Simulation summary

Ni2CuAl (Fmmm) by DFT (LDA) -> unit cell volume (16 atoms) 173.0 Å³
Rb2TlAs (Amm2) by CAM-B3LYP -> volume of the unit cell 323.5 Å³, number of atoms in the cell 8
Cs2AgInCl6 double perovskite (Fm-3m) by DFT-r2SCAN -> conventional cell volume 1162 Å³, number of formula units Z 4, volume per atom 29.04 Å³
Sr2MgIn3 (Cm) by DFT-r2SCAN -> unit cell volume 361.1 Å³, number of formula units Z 2
MoAl12 (Im-3) by EAM (force field) -> unit cell volume (Z = 2) 474.6 Å³, volume per atom 18.25 Å³
La3Pd2Pt2Ga4 (Immm) by DFT-HSE06 -> unit cell volume 470.4 Å³, number of atoms in the cell 22
K2SO4 (I4/mmm) by MACE-MPA-0 (machine-learned potential) (remark: doubtful: it relaxed to a cell whose proportions differ from the given one's by over 8%) -> conventional cell volume (Z = 2) 211.6 Å³
Mn5Al2Si3 (I4/mmm) by DFT-r2SCAN -> cell volume V (20 atoms) 264.6 Å³